At the r2SCAN meta-GGA level, Ni5Si(1 3 1) (Cmmm) shows an adsorption energy of whole H2O in r2SCAN of -0.48 eV.